Simulation summary

Calculations on Y2Zn3 (space group Immm) with r²SCAN+rVV10 yield a weighted surface energy γ̄ (Wulff shape) of 1.32 J/m², a fractional area of the dominant set of symmetry-equivalent faces on the Wulff polyhedron of 30 %, a flatness of the minimum-surface-energy crystal shape of 1.044, an elongation of the Wulff shape of 1.07, a Wulff crystal sphericity of 0.96 and a formation energy at a particle size of 5 nm of -0.134 eV atom⁻¹.
Calculations on CuCo2O3(OH) (space group Pmn21) with r²SCAN+U yield a weighted surface energy γ̄ (Wulff shape) of 1.13 J/m² and a fractional area of the dominant set of symmetry-equivalent faces on the Wulff polyhedron of 52 %.
With r²SCAN+rVV10, we obtain for GeSb4Te4 (space group P-3m1) a weighted surface energy γ̄ (Wulff shape) of 0.34 J/m², a fractional area of the dominant set of symmetry-equivalent faces on the Wulff polyhedron of 46 %, a flatness of the minimum-surface-energy crystal shape of 2.2, an elongation of the Wulff shape of 1, a Wulff crystal sphericity of 0.82 and a formation energy at a particle size of 5 nm of 0.022 eV atom⁻¹.
Calculations on V2Ge2C (space group P63/mmc) with r2SCAN yield a weighted surface energy γ̄ (Wulff shape) of 1.36 J/m², a fractional area of the dominant set of symmetry-equivalent faces on the Wulff polyhedron of 57 %, a flatness of the minimum-surface-energy crystal shape of 1.01, an elongation of the Wulff shape of 1, a Wulff crystal sphericity of 0.88 and a formation energy at a particle size of 5 nm of -0.203 eV atom⁻¹.